DFT results

compound, symmetry, functional, electronic DOS at the Fermi energy [per eV per atom]
ZrBaP, "P4/nmm, #129", r2SCAN+rVV10, 0.48
Ag₅Ca₄Ge₃, "Cm, #8", r2SCAN, 0.31
hexagonal RuScSi, -, r2SCAN, 0.21
BiSc₆As₂P₃, "C2/m, #12", r2SCAN, 0.14
AuZr₃P, "Cmcm, #63", r2SCAN, 0.82
La4BiSbTe2, P2/m, r2SCAN+rVV10, 0.46
Sc₈As₃P₃S, "R3̄m, #166", r2SCAN, 0.34
TcZrSb, "I4/mmm, #139", r2SCAN, 0.69
Ca₅SrBa₃, "P6₃/mcm, #193", r2SCAN, 0.80
Cr5SiB2, I4/mcm, r2SCAN, 0.34
Mn, "I4/mmm, #139", r2SCAN, 0.70
Al₈Fe₄Sr, "I4/mmm, #139", r2SCAN, 0.48
La₅Ge₃, "P6₃/mcm, #193", r2SCAN, 0.68
Au₃PtLa₂Ge₄, "P4̄m2, #115", r2SCAN, 0.43
Al₄Ga₃CuLa₂, "P4̄m2, #115", r2SCAN, 0.23
BiHf₂Sb, "P4mm, #99", r2SCAN, 0.58